DFT results

r2SCAN meta-GGA run on hexagonal Hf6Zr2Fe (P-62m, no. 189) finished: states at the Fermi level per eV per atom of its element (Hf 5d) = 1.01, states at the Fermi level per eV per atom of its element (Zr 4d) = 1.07, states at the Fermi level per eV per atom of its element (Fe 3d) = 0.60
PET-OMat-S (machine-learned potential) run on NaBiSe2 (R-3m), on the lattice of NaErSe2 (remark: without LO-TO splitting) finished: top optical phonon = 177 cm-1